Calculated properties

With DFT-PBEsol, we obtain for Li4CuPBrCl (No. 44) a cell volume V of 328.5 Å³ and a number of formula units Z of 2.

Calculations on NaBa2O6I (No. 225) with MACE-MPA-0 (machine-learned potential) yield a cell volume V (Z = 4) of 607.4 Å³.

With GFN1-xTB (tight binding), we obtain for PbSi4CGe4 (R3m) a cell volume V (hexagonal axes, Z = 3) of 649.9 Å³ and a volume per atom of 21.66 Å³.

With PET-OMAD-S (machine-learned potential), we obtain for Ag8In (No. 139) a cell volume V (18 atoms) of 307.7 Å³ and a volume per atom of 17.09 Å³.

With DFT-PBEsol, we obtain for Ti2Fe2Rh2GaAl (No. 115) a cell volume V of 102.6 Å³, a number of formula units Z of 1 and a volume per atom of 12.82 Å³.

With DFT-r2SCAN, we obtain for La2ThTe3 (No. 71) a cell volume V (12 atoms) of 398.4 Å³.

With DFT-r2SCAN, we obtain for LaHfO (No. 57) a cell volume V (Z = 4) of 234.2 Å³.

With r2SCAN+rVV10, we obtain for stannous sulfide (SnS) (No. 129) a cell volume V of 101.3 Å³ and a number of atoms in the cell of 4.

Calculations on In3Al3As5Sb (No. 156) with DFT-PBEsol yield a cell volume V (Z = 1) of 317.6 Å³.

With DFT-r2SCAN, we obtain for AgCuIn2S4 (I-42m) a cell volume V of 364.6 Å³ and a number of atoms in the cell of 16.

With DFT-r2SCAN, we obtain for CaCe2PuN4 (No. 74) a cell volume V of 507.8 Å³ and a number of atoms in the cell of 32.

Calculations on delafossite silver indium oxide with DFT-HSE06 yield a cell volume V (hexagonal axes, 12 atoms) of 178.3 Å³.

Calculations on ditantalum pentoxide (Ta2O5) (No. 65) with PET-MAD-S 1.6 (machine-learned potential) yield a cell volume V of 193.0 Å³ and a number of formula units Z of 2.

With r2SCAN+U, we obtain for ZnNiSi2O6 (No. 15) a cell volume V (Z = 4) of 430.8 Å³ and a volume per atom of 10.77 Å³.

Calculations on Zr5MnAl3 (No. 193) with DFT-r2SCAN yield a cell volume V (Z = 2) of 358.6 Å³ and a volume per atom of 19.92 Å³.

With DFT-PBEsol, we obtain for Hf8TeSeS2 (No. 44) a cell volume V of 483.9 Å³ and a number of formula units Z of 2.

Calculations on CaMgBi (No. 139) with BEEF-vdW yield a cell volume V of 351.6 Å³ and a number of formula units Z of 4.

Calculations on rubidium tantalate (RbTaO3) (No. 148) with MACE-MPA-0 (machine-learned potential) yield a cell volume V (hexagonal axes) of 510.4 Å³, a number of atoms in the cell of 30 and a volume per atom of 17.01 Å³.

Calculations on SnSi3O8 (No. 5) with DFT-HSE06 yield a cell volume V of 397.8 Å³ and a number of formula units Z of 2.

Calculations on Hg2ZnO3 (No. 14) with r2SCAN+rVV10 yield a cell volume V (Z = 4) of 335.5 Å³.

With MACE-MPA-0 (machine-learned potential), we obtain for copper(II) aluminate spinel a cell volume V of 545.5 Å³, a number of atoms in the cell of 56 and a volume per atom of 9.740 Å³.

With DFT-r2SCAN, we obtain for Nb3Bi2 (No. 166) a cell volume V (hexagonal axes) of 672.9 Å³ and a number of formula units Z of 6.

With DFT-PBEsol, we obtain for SnGe3Se2Te2 (No. 12) a cell volume V of 397.7 Å³ and a number of formula units Z of 2.

With DFT-r2SCAN, we obtain for Pt4Cu (No. 87) a cell volume V (Z = 2) of 146.3 Å³.

With DFT (LDA), we obtain for LiTiRhPb (No. 216) a cell volume V (16 atoms) of 244.5 Å³ and a volume per atom of 15.28 Å³.

Calculations on VWO5 (No. 38) with SevenNet-0 (machine-learned potential) yield a cell volume V (14 atoms) of 185.8 Å³.

With DFT-PBEsol, we obtain for CsSr2SbO (No. 123) a cell volume V of 146.5 Å³ and a number of atoms in the cell of 5.

With PBE+U, we obtain for GdAg6Ge4 (No. 38) a cell volume V (Z = 2) of 430.1 Å³.

With DFT-r2SCAN, we obtain for Ga6P2AsSb3 (No. 156) a cell volume V (12 atoms) of 298.7 Å³ and a volume per atom of 24.89 Å³.

With DFT-r2SCAN, we obtain for Cr3Si-type Mo3Al a cell volume V of 121.0 Å³ and a number of atoms in the cell of 8.

With r2SCAN+U, we obtain for Tl2FeTiO6 (No. 146) a cell volume V (hexagonal axes) of 357.9 Å³ and a number of formula units Z of 3.

With PET-OMat-S (machine-learned potential), we obtain for Sn2Si5C (No. 6) a cell volume V (8 atoms) of 167.0 Å³.